Computed values

r²SCAN+U gives B2HfNi5O10 (space group Pbam) a volume of the conventional unit cell (Z = 2) of 355.7 Å³.
HSE06 gives GaHfTi2 (space group P4/mmm) a cell volume V of 69.36 Å³ and a number of formula units Z of 1.
r²SCAN+rVV10 gives V2Pt2Se5Te3 (space group P3m1) a cell volume V of 275.1 Å³ and a number of atoms in the cell of 12.
r2SCAN predicts that alpha-titanium has a unit cell volume (2 atoms) of 34.54 Å³ and a volume per atom of 17.27 Å³.
PBEsol predicts that Ni4PdW (space group F-43m) has a unit cell volume (24 atoms) of 279.8 Å³.
r2SCAN predicts that ScNi2Ge (space group Cmcm) has a conventional cell volume (Z = 4) of 225.8 Å³ and a volume per atom of 14.11 Å³.
PBE gives AlB5N6 (space group R3) a unit-cell volume (hexagonal axes) of 240.6 Å³ and a number of formula units Z of 3.
r2SCAN gives Hf3O8Sn (space group Cmmm) a unit cell volume (Z = 2) of 298.8 Å³.